Calculations on CsGeI$_3$ (cesium germanium triiodide) (space group Amm2) with r2SCAN+rVV10 yield a unit-cell volume of 417.9 Å³, a number of atoms in the cell of 10 and a volume per atom of 41.79 Å³.
Calculations on GdHfB$_4$ (space group P6/mmm) with r2SCAN yield a unit cell volume of 66.42 Å³ and a number of formula units Z of 1.
With r2SCAN+rVV10, we obtain for RbLiI2O6 (space group Pm) a unit cell volume of 185.3 Å³ and a number of formula units Z of 1.
Calculations on Na$_2$BeGeP$_2$ (space group P3m1) with r2SCAN yield a cell volume of 117.6 Å³, a number of atoms in the cell of 6 and a volume per atom of 19.60 Å³.
Calculations on AgNa$_2$N (space group P4/mmm) with PBEsol yield a unit cell volume (Z = 1) of 92.90 Å³ and a volume per atom of 23.23 Å³.
Calculations on LaB$_6$ (lanthanum hexaboride) (space group Pm$\bar{3}$m) with PET-MAD-S 1.6 (machine-learned potential) yield a volume of the unit cell (Z = 1) of 72.63 Å³.
Calculations on La$_2$CuAg (space group Amm2) with r2SCAN yield a volume of the conventional unit cell (Z = 2) of 216.1 Å³.
With optPBE-vdW, we obtain for α-GaCuO$_2$ a volume of the conventional unit cell (hexagonal axes, Z = 3) of 137.7 Å³.
With r2SCAN+D3, we obtain for face-centered cubic lead a cell volume (4 atoms) of 122.0 Å³.
With r2SCAN, we obtain for Li2MoO4 (space group R-3) a unit cell volume (hexagonal axes) of 1691 Å³ and a number of atoms in the cell of 126.
With LDA, we obtain for Hf$_4$ZnSi (space group P4/mcc) a volume of the unit cell of 215.0 Å³ and a number of atoms in the cell of 12.
Calculations on ordered Mg$_{0.5}$Cd$_{0.5}$S$_{0.5}$Se$_{0.5}$ (space group P4/mmm) with r2SCAN yield a volume of the conventional unit cell of 82.43 Å³, a number of atoms in the cell of 4 and a volume per atom of 20.61 Å³.
Calculations on Ni$_4$Ti$_3$Al (space group Im$\bar{3}$m) with MACE-MPA-0 (machine-learned potential) yield a cell volume V (Z = 2) of 212.3 Å³ and a volume per atom of 13.27 Å³.
With r2SCAN, we obtain for Li$_3$W$_2$N$_5$ (space group I4$_1$) a unit cell volume of 1083 Å³ and a number of formula units Z of 8.
Calculations on Ga$_4$AlP$_5$ (space group R3m) with MACE-MPA-0 (machine-learned potential) yield a unit cell volume (hexagonal axes) of 625.9 Å³, a number of formula units Z of 3 and a volume per atom of 20.86 Å³.
Calculations on BaCaPb (space group Pnma) with PBE yield a volume of the unit cell of 475.3 Å³ and a number of formula units Z of 4.
With r2SCAN, we obtain for Ti4NbIr5 (space group P4/mmm) a cell volume (Z = 1) of 150.7 Å³.
With PBEsol, we obtain for Ru$_2$Co$_4$NiPtAl$_8$ (space group I4/mmm) a cell volume (Z = 2) of 392.3 Å³.
With r2SCAN, we obtain for Zr$_2$CdN (space group P6$_3$/mmc) a volume of the unit cell of 140.4 Å³, a number of formula units Z of 2 and a volume per atom of 17.55 Å³.
Calculations on CuAuCdGeTe$_4$ (space group I$\bar{4}$) with PBEsol yield a unit-cell volume of 469.5 Å³ and a number of formula units Z of 2.
Calculations on La$_2$C$_2$P$_4$ClF (space group Pm) with r2SCAN yield a unit-cell volume of 220.0 Å³, a number of formula units Z of 1 and a volume per atom of 22.00 Å³.
With HSE06, we obtain for rutile molybdenum dioxide (space group P4$_2$/mnm) a cell volume (6 atoms) of 66.60 Å³.
Calculations on V$_{10}$Co (space group C2/m) with r2SCAN yield a unit cell volume of 282.8 Å³ and a number of atoms in the cell of 22.
Calculations on La$_2$GaTe (space group R$\bar{3}$m) with optB88-vdW yield a unit cell volume (hexagonal axes) of 396.5 Å³, a number of atoms in the cell of 12 and a volume per atom of 33.04 Å³.
With r2SCAN, we obtain for BiTaO4 (space group Pbcn) a unit cell volume of 341.3 Å³ and a number of formula units Z of 4.
Calculations on K$_4$Ra$_2$SnAs$_4$ (space group Cc) with r2SCAN+rVV10 yield a unit-cell volume (Z = 4) of 1573 Å³.
With r2SCAN+D3(BJ), we obtain for NaLaTiO4 (space group P4/nmm) a cell volume (Z = 2) of 183.0 Å³.
With r2SCAN, we obtain for Na$_2$FeIO$_6$ (space group P2$_1$/c) a volume of the conventional unit cell (Z = 2) of 218.2 Å³.
Calculations on Sc3RbCu2O6 (space group C2/m) with HSE06 yield a volume of the unit cell (Z = 2) of 339.8 Å³.
Calculations on TiPdIn (space group P$\bar{6}$2m) with PBEsol yield a cell volume of 152.3 Å³ and a number of atoms in the cell of 9.
Calculations on Pb$_3$SeO$_6$ (space group R$\bar{3}$) with HSE06 (remark: doubtful: two programs disagree under PBEsol) yield a conventional cell volume (hexagonal axes) of 439.2 Å³ and a number of formula units Z of 3.
Calculations on LuCu2O4 (space group I41/a) with MACE-MPA-0 (machine-learned potential) yield a volume of the unit cell of 299.5 Å³, a number of atoms in the cell of 28 and a volume per atom of 10.70 Å³.